Computed values

| Crystal | Symmetry | Theory | Tuned short-range Fock exchange fraction α [%] | Position variance ⟨r²⟩ − ⟨r⟩² of the tuning Wannier function [Å²] |
|---|---|---|---|---|
| Tl3V5O14 | P31m | an optimally tuned hybrid (PBE-based) | 16.1 | 1.29 |
| Tl4HgI2Br4 | P4/mnc | an optimally tuned hybrid (PBE-based) | 38.5 | 2.38 |
| K2CdGeO4 | I-4 | an optimally tuned hybrid (PBE-based) | 27.8 | 1.04 |
| Nb$_2$O$_3$BrCl$_3$ | No. 33 | an optimally tuned hybrid (PBE-based) | 45.4 | 1.70 |